Calculated properties

At the BEEF-vdW level, A15 V3Si (Pm-3n) shows a net magnetic moment of 0.00 μB per formula unit.
According to r2SCAN+rVV10, Al5Mg3BiTe9 (P1, triclinic) has a total spin moment per formula unit of 0.00 μB.